Q: What does r²SCAN give for tetragonal Be1 Cd2 O7 Si2 (space group P-42<sub>1</sub>m, #113)?
A: The magnetization M is 0.00 μ_B/atom.

Q: What does GGA-PBE give for tetragonal F4 Rb1 Tl1 (space group I4<sub>1</sub>/amd, #141)?
A: The magnetization M is 0.00 μ_B/atom.

Q: What does r²SCAN give for rhombohedral F4 H3 Na1 (space group R32, #155)?
A: The magnetization M is 0.00 μ_B/atom.

Q: What does r²SCAN+rVV10 give for tetragonal Po7 Rb2 Sn2 (space group P4/mbm, #127)?
A: The magnetization M is 0.00 μ_B/atom.